Computed values

With r2SCAN, we obtain for CaAg2SiS3Se [P1] a minimum optical phonon frequency ω_min at the Γ point (imaginary modes negative) of 41.10 cm^-1.

With SOGGA11, we obtain for SrGeF [R-3m] (remark: doubtful: it relaxed to a cell whose proportions differ from the given one's by over 8%) a minimum optical phonon frequency ω_min at the Γ point (imaginary modes negative) of 68.61 cm^-1.

With HSE06, we obtain for FeCoSi2 [P4/mmm] a minimum optical phonon frequency ω_min at the Γ point (imaginary modes negative) of 170.9 cm^-1.

Calculations on AuRhF4 [Cmmm] with r2SCAN+D3(BJ) yield a minimum optical phonon frequency ω_min at the Γ point (imaginary modes negative) of -106.4 cm^-1.

Calculations on Ag3AlGa2O6 [C2/m] (on the lattice of Na3AlGa2O6) with r2SCAN yield a minimum optical phonon frequency ω_min at the Γ point (imaginary modes negative) of 77.33 cm^-1, a ⟨ε∞⟩ of 4.977 and an orientationally averaged refractive index in the long-wavelength limit of 2.231.

Calculations on TaAg2Cu3 [P4mm] (at 16 GPa) with EAM (force field) (remark: doubtful: it relaxed to a cell whose proportions differ from the given one's by over 8%) yield a minimum optical phonon frequency ω_min at the Γ point (imaginary modes negative) of 71.64 cm^-1.

Calculations on CaPdZnGe [R3m] with PET-MAD-S 1.6 (machine-learned potential) yield a minimum optical phonon frequency ω_min at the Γ point (imaginary modes negative) of 87.23 cm^-1.

With PET-OMAD-S (machine-learned potential), we obtain for Al4N3P [Pm] a minimum optical phonon frequency ω_min at the Γ point (imaginary modes negative) of 159.5 cm^-1.

Calculations on Ba2Rh2Zn [R-3m] with SevenNet-0 (machine-learned potential) (remark: doubtful: it relaxed to a cell whose proportions differ from the given one's by over 8%) yield a minimum optical phonon frequency ω_min at the Γ point (imaginary modes negative) of 32.71 cm^-1.

Calculations on La3RuZn2 [P4/mmm] (-1.6% biaxial strain in the (001) plane) with MACE-MPA-0 (machine-learned potential) yield a minimum optical phonon frequency ω_min at the Γ point (imaginary modes negative) of 29.56 cm^-1.

Calculations on In4PAs3 [P3m1] with GFN1-xTB (tight binding) yield a minimum optical phonon frequency ω_min at the Γ point (imaginary modes negative) of 17.94 cm^-1.

With PBEsol, we obtain for MgZr3 [I4/mmm] a minimum optical phonon frequency ω_min at the Γ point (imaginary modes negative) of 108.4 cm^-1.

With HSE06, we obtain for L12 Pt3Sn (-0.5% biaxial strain in the (111) plane) a minimum optical phonon frequency ω_min at the Γ point (imaginary modes negative) of 93.30 cm^-1.

Calculations on Zr2TiMoN4 [I4/mmm] with SevenNet-0 (machine-learned potential) yield a minimum optical phonon frequency ω_min at the Γ point (imaginary modes negative) of -32.20 cm^-1.

With r2SCAN+rVV10, we obtain for CoSF [P3m1] a minimum optical phonon frequency ω_min at the Γ point (imaginary modes negative) of 251.3 cm^-1.

Calculations on CsNaMg2As2 [P4mm] with PBEsol yield a minimum optical phonon frequency ω_min at the Γ point (imaginary modes negative) of 61.58 cm^-1.